Calculated properties

Formula, Space group, Case, Method, Remark, Result
Al3BN4, Pmn21, -, DFT-HSE06, -, formation energy from the elements -1.30 eV/atom
rhodium(111)–1L-BiOCl interface, -, -, r²SCAN+rVV10 with HSE06 band edges, "this method failed a lab check: a barrier's change between two contacts, against spectra", hole barrier height 3.631 eV
MnCrTi3(PO4)6, P1, -, r²SCAN+U, -, hole effective mass at 18° from the b axis 6.0 m0; m_h* at 15° from [111] 13 m0; m_h* at 13° from [1−1−1] 39 m0
AlBiS, Cmc21, "-3% biaxial strain in the (001) plane, other dimensions held", MACE-MPA-0 (machine-learned potential), -, energy relative to the unstrained structure 15.63 meV atom⁻¹; average of the two in-plane principal stresses (tension taken as positive) -3.295 GPa
NiCu4 intermetallic, P42/m, at 4 GPa, DFT-r2SCAN, -, atomic volume 11.0 A^3/atom
ScRh4In3 intermetallic, I4/mmm, -, DFT-r2SCAN, -, bare Drude plasma energy 3.92 eV; lowest principal unscreened plasma frequency 3.12 eV; position of the lowest plasmon resonance 13.09 eV; fraction of incident sunlight absorbed by an opaque specimen 49 %; T_lum (film thickness 10 nm) 27 %; hyperbolic window width 0.00 eV
MgAs2I8, P-1, -, r²SCAN+rVV10, -, average QTAIM atomic volume of Mg 6.5 Å3; average QTAIM atomic volume of As 19.7 Å3; average QTAIM atomic volume of I 45.0 Å3
GeScSbSe, P3m1, -, SevenNet-l3i5+D3(BJ) (machine-learned potential), without LO-TO splitting, highest phonon wavenumber at q = 0 (without LO–TO splitting) 283 cm^-1
FeB-type zirconium monogermanide, -, "Ge 3d XPS peak, reference: germanium, in space group 227", DFT-r2SCAN, -, Fermi-referenced E_B 28.94 eV; XPS binding energy shift -0.42 eV; ΔBE (initial-state contribution) -0.24 eV; screening contribution to ΔE_B -0.19 eV
spinel Mg2VO4, -, -, DFT-HSE06, -, largest single-site spin moment (m_max) 0.946 Bohr magnetons
InSb2Se, C2/m, -, r²SCAN+rVV10, has imaginary modes; without LO-TO splitting, highest phonon wavenumber at q = 0 (without LO–TO splitting) 202 cm^-1
CoPtNi2 intermetallic, P4mm, "(110) facet, 3.7 Å film", DFT-r2SCAN, -, E_vac − E_F 5.10 eV
Sc5Co4Pt intermetallic, P4/mmm, -, DFT-HSE06, -, formation energy from the elements -0.69 eV/atom
VFeZn intermetallic, I4mm, -, r²SCAN+SOC, -, V orbital moment for magnetization along the c axis -0.025 Bohr magnetons; m_L(V) with spins along the a direction -0.027 Bohr magnetons
Sc2Co3Ge (scandium cobalt germanide), P63/mmc, -, DFT-r2SCAN, -, formation energy from the elements -0.47 eV/atom
SrCeV2O8, I-4m2, -, r²SCAN+U+rVV10, -, B_0 118 GPa
LaTlSeTe, P-6m2, -, DFT-HSE06, -, calculated E_g^dir 2.691 eV; Hill shear modulus 16.78 GPa; E_VRH 42.97 GPa; elastic stiffness coefficient c11 56.44 GPa; elastic stiffness coefficient c12 22.26 GPa; elastic stiffness coefficient c13 21.07 GPa
Ni4Zn intermetallic, I4/m, -, DFT-r2SCAN, -, m(Ni) 0.60 Bohr magnetons; m(Zn) -0.03 Bohr magnetons
Cs2TlCuVTe4, Pna21, -, DFT-r2SCAN, -, atomic volume 38.0 A^3/atom
K2SrCdSb2 (potassium strontium cadmium antimonide), Pmc21, p-type transport, HSE06+SOC, -, S at carrier concentration 1e+18 cm⁻³ and T = 600 K 523 μV K⁻¹; S at carrier concentration 1e+19 cm⁻³ and T = 600 K 329 μV K⁻¹; S at carrier concentration 1e+20 cm⁻³ and T = 600 K 159 μV K⁻¹; S at carrier concentration 1e+21 cm⁻³ and T = 600 K 44 μV K⁻¹
K4Ge9O20, I41/a, -, DFT-r2SCAN, -, r²SCAN bandgap excluding SOC 4.01 eV
Sc4In2AlN7 (scandium indium aluminum nitride), I4mm, -, DFT-r2SCAN, -, hole eff. mass (directional harmonic avg.) 0.641 m0
A15 Mo3Os, Pm-3n, -, DFT-r2SCAN, -, "ħω_p 5.09 eV; v_F,rms 4.14 ×10⁵ m/s; ρλ 8.31 ×10⁻¹⁶ Ω m²"
caledonite (Pb5Cu2(CO3)(SO4)3(OH)6), -, -, r²SCAN+U+rVV10, -, Weiss temperature -9.2 K
ZrSe2 on WTeSe, -, -, r²SCAN+rVV10 with HSE06 band edges, this method failed a lab check: barrier for holes, ΔE_v (WTeSe relative to ZrSe2) 0.530 eV
LaYPt2 intermetallic, Amm2, "(010) facet, 11.5 Å film", r²SCAN+SOC, -, density of states N(E) averaged over approximately E_F ± 0.2 eV 0.713 states/eV per atom
BaPt4Ge (barium platinum germanide), C2/m, -, DFT-r2SCAN, -, "ħω_p 2.21 eV; v_F,rms 3.40 ×10⁵ m/s; ρλ 37.0 ×10⁻¹⁶ Ω m²; ħω_p,min 1.31 eV; ħω_p (max) 2.63 eV; ρ × λ (best axis) 28.7 ×10⁻¹⁶ Ω m²"
Rb3CeBi2Te6 (rubidium cerium bismuth telluride), C2/m, -, r²SCAN+rVV10, -, atomic volume 38.8 A^3/atom
"tetragonal strontium orthotitanate (001) on a PbFCl-type lanthanum fluorosulfide (001) substrate, coincidence cell 3", -, -, r²SCAN+rVV10, -, work of separation per unit area 0.723 J/m2; shortest interfacial contact distance 2.03 Å; interface dipole Δ -2.19 eV
CsCuF6 (cesium copper fluoride), R-3, +0.5% biaxial strain in the (10-10) plane, r²SCAN+SOC, -, m_e* 3.83 m0
Ti4Ir2O (titanium iridium oxide), Fd-3m, -, DFT-r2SCAN, -, D(E_F) with spin-orbit interaction 0.88 per eV per atom; cohesive energy E_c including the spin-orbit interaction 6.32 eV/atom
iron diboride, P6/mmm, on the lattice of AlB2, DFT-PBEsol, -, B_0 112 GPa